First-principles data

Crystal; Space group; Method; Result
Zr6FeSn2; P-62m; PET-OMat-S (machine-learned potential); "unit cell volume 193.2 Å³; number of formula units Z 1"
Ca4P2O; I4/mmm; HSE06+D3; volume of the unit cell (14 atoms) 288.4 Å³
SnGe2O6; C222; DFT-r2SCAN; "unit cell volume 330.4 Å³; number of formula units Z 2"
Fe6Ge5; C2/m; DFT-r2SCAN; unit cell volume (Z = 4) 579.5 Å³
SrBi2O6; P-31m; BLYP; volume of the conventional unit cell (Z = 1) 160.4 Å³
Au5HBr4; I4/mmm; PBE+D3(BJ); conventional cell volume (Z = 2) 533.5 Å³
MgHg2WN4; I-42m; DFT-PBEsol; unit cell volume (Z = 2) 236.0 Å³
gamma-TiCu; P4/nmm; SevenNet-0 (machine-learned potential); "unit cell volume (4 atoms) 57.54 Å³; volume per atom 14.38 Å³"
Ga3As2P; P3m1; GFN1-xTB (tight binding); conventional cell volume (6 atoms) 140.9 Å³
Cd3Be3S2Se4; P3m1; DFT-r2SCAN; "volume of the unit cell 260.3 Å³; number of formula units Z 1"
zinc-blende CdSe; F-43m; N12; "cell volume V 227.8 Å³; number of formula units Z 4"
FeCoAl4; I41/amd; DFT-r2SCAN; "unit cell volume 302.6 Å³; number of atoms in the cell 24"